Calculated properties

Calculations on tetragonal Zr$_{3}$GeO$_{8}$ [No. 121] with r²SCAN yield a highest polar LO phonon frequency of 797 cm^-1. With r²SCAN, we obtain for orthorhombic InAu$_{5}$ [No. 65] an average atomic basin volume of gold from Bader analysis of 18.7 Å^3 and an average atomic basin volume of indium from Bader analysis of 15.1 Å^3. Calculations on electrons in Bi2Se2S [Immm] with HSE06 + SOC yield a thermoelectric power (TEP) at 600 K with doping of 1e+18 per cubic centimetre of -56 μV/K, a thermoelectric power (TEP) at 600 K with doping of 1e+19 per cubic centimetre of -158 μV/K and a thermoelectric power (TEP) at 600 K with doping of 1e+20 per cubic centimetre of -119 μV/K. With HSE06, we obtain for triclinic As$_{17}$H$_{17}$S$_{23}$ [No. 1] a calculated smallest direct gap of 2.81 eV. Calculations on the WIr–SiGe(110) interface with r2SCAN with HSE06 band edges (remark: this method failed its lab check) yield a Φ$_{Bn}$ of 0.71 eV and a Φ$_{Bp}$ of 0.32 eV. With HSE06, we obtain for Zr incorporated on the Hf sublattice adjacent to Al incorporated on the Hf sublattice in orthorhombic HfO$_{2}$ [No. 29] (remark: the host may rearrange around Al_Hf–Zr_Hf(+2); the host may rearrange around Al_Hf(+1)) a complex binding energy for Fermi level at the host's own trapped hole's level (energy cost of separating the pair) of 0.07 eV. With r²SCAN, we obtain for Ce6Fe2Ga [Immm] a mass per unit volume of 7.15 g cm⁻³, an energy above the convex hull of competing phases of 137 meV per atom, a cohesive energy of 4.01 eV/atom and a DOS at E$_{F}$ of 1.14 per eV per atom. Calculations on tetragonal AlGaMgSe$_{4}$ [No. 82] with r2SCAN+rVV10 yield a phonon thermal conductivity κ$_{ph}$ in the direction where it is highest, from the Boltzmann equation with r2SCAN at 300 K of 9.36 W/(m·K). Calculations on cubic Pt$_{2}$Bi$_{2}$O$_{7}$ [No. 227] with r2SCAN shifted to the HSE06 gap yield a direct absorption coefficient at 589 nm of 0.00 per μm and an ideal solar cell efficiency for a 0.5 μm thick absorber with direct absorption only of 11.6 %. With r²SCAN, we obtain for tetragonal In$_{2}$NbZr [No. 123] a shear modulus of elasticity of 54.8 GPa, an E of 142 GPa, a transverse contraction ratio of 0.30, a mass per unit volume of 8.34 g cm⁻³, a bulk modulus of 117 GPa and an A$_{U}$ of 2.1. With r2SCAN shifted to the HSE06 gap, we obtain for tetragonal K$_{3}$NbO$_{8}$ [No. 121] a direct absorption edge (α = 1 μm⁻¹) of 4.84 eV, a calculated E$_{onset}$ − E$_{g}$ of 0.22 eV, a direct absorption edge (α = 10 μm⁻¹) of 5.18 eV, a direct absorption coefficient at 589 nm of 0.00 per μm and an ideal solar cell efficiency for a 0.5 μm thick absorber with direct absorption only of 0.0 %. With r2SCAN+rVV10, we obtain for AlInAs$_{2}$(001) (P$\bar{4}$m2) [zincblende (100)] covered by FeSe$_{2}$(101) (Pnnm) a W$_{sep}$ of 0.82 J/m², a d$_{min}$ (film–substrate) of 2.55 Å and an interfacial dipole energy of 0.88 eV. With evGW0, we obtain for trigonal Al$_{3}$Y$_{3}$La$_{3}$LiSe$_{14}$ [No. 143] a calculated bandgap of 3.48 eV. With r²SCAN, we obtain for orthorhombic PtIrRh$_{2}$ [No. 47] a 4d-projected local density of states at the Fermi level per eV per rhodium atom of 1.19, a 5d-projected local density of states at the Fermi level per eV per iridium atom of 1.08 and a 5d-projected local density of states at the Fermi level per eV per platinum atom of 0.82. Calculations on tetragonal Zn$_{3}$WHf$_{4}$ [No. 123] with r²SCAN yield an average atomic basin volume of hafnium from Bader analysis of 16.0 Å^3, an average atomic basin volume of tungsten from Bader analysis of 23.1 Å^3 and an average atomic basin volume of zinc from Bader analysis of 19.0 Å^3. Calculations on I4/mcm Fe2B(101) on I-42d CuPN2(110) with r2SCAN+rVV10 yield a d$_{min}$ (film–substrate) of 1.86 Å and an interfacial dipole energy of -0.777 eV.